DFT results

CrSe<sub>2</sub> (chromium selenide) in P-3m1, trigonal; mTASK; magnetic moment: 2.31 μB per formula unit
MgB<sub>12</sub>C<sub>2</sub> in Imma, orthorhombic; r2SCAN; magnetic moment: 0.00 μB per formula unit
Cs4Ag3CuF12 in Im-3m; r2SCAN+U; magnetic moment: 0.00 μB per formula unit
Zr<sub>4</sub>Rh<sub>2</sub>N (zirconium rhodium nitride) in Fd-3m, cubic; r2SCAN; magnetic moment: 0.00 μB per formula unit
HfTi2N2 in R-3m; r2SCAN; magnetic moment: 0.00 μB per formula unit
4H-NbSe2 in P-6m2; r2SCAN+rVV10 (remark: the magnetic order is undecided); magnetic moment: 0.9 μB per formula unit
CuZrF<sub>6</sub> (copper zirconium fluoride) in P-31c, trigonal; PBEsol (remark: another spin order may be lower); magnetic moment: 1.00 μB per formula unit
SrCo<sub>3</sub>B (strontium cobalt boride) in Imma, orthorhombic; r2SCAN (remark: another spin order may be lower); magnetic moment: 4.03 μB per formula unit
rhombohedral BiFeO<sub>3</sub>; r2SCANh; magnetic moment: 0.00 μB per formula unit
Re<sub>4</sub>S<sub>4</sub>Se<sub>3</sub>Te in P3m1, trigonal; LDA; magnetic moment: 0.00 μB per formula unit
Hf3MnPd2 in P4mm; SOGGA (remark: another spin order may be lower); magnetic moment: 3.14 μB per formula unit
Ca-Rh compound Ca<sub>4</sub>Rh<sub>3</sub> in C2/c, monoclinic; r2SCAN; magnetic moment: 0.00 μB per formula unit
LiO<sub>3</sub> (lithium oxide) in P4<sub>2</sub>nm, tetragonal; r2SCAN; magnetic moment: 0.00 μB per formula unit
WCo2 in Immm; rev-vdW-DF2 (remark: another spin order may be lower); magnetic moment: 0.70 μB per formula unit
Rb<sub>2</sub>PtAs<sub>2</sub> (rubidium platinum arsenide) in Cmcm, orthorhombic; HSEsol; magnetic moment: 0.00 μB per formula unit
TaWN (tantalum tungsten nitride) in P4/nmm, tetragonal; r2SCAN+rVV10; magnetic moment: 0.00 μB per formula unit
NaCa<sub>6</sub>Mn<sub>7</sub>Te<sub>14</sub> (sodium calcium manganese telluride) in P-3, trigonal; r2SCAN (remark: the magnetic order is undecided); magnetic moment: 34.00 μB per formula unit
CsNiCl<sub>3</sub> (cesium nickel chloride) in P6<sub>3</sub>/mmc, hexagonal; LDA (remark: other calculations of this phase find no net moment); magnetic moment: 2.0 μB per formula unit
TlPaO<sub>4</sub> (thallium protactinium oxide) in R-3m, rhombohedral; PBEsol; magnetic moment: 0.00 μB per formula unit
K2AgCuCl6 in P21/c; r2SCAN+rVV10; magnetic moment: 0.00 μB per formula unit
Mo-Rh-Co compound MoRh<sub>3</sub>Co<sub>2</sub> in P-6m2, hexagonal; PBEsol+SOC (remark: another spin order may be lower); magnetic moment: 4.21 μB per formula unit
alpha-PbSnF<sub>4</sub> in P4/nmm, tetragonal; PBEsol; magnetic moment: 0.00 μB per formula unit
TiPtS<sub>3</sub>Se in P3m1, trigonal; HSE06+D3(BJ); magnetic moment: 0.29 μB per formula unit
CeRuC<sub>2</sub> (cerium ruthenium carbide) in Amm2, orthorhombic; r2SCAN; magnetic moment: 0.00 μB per formula unit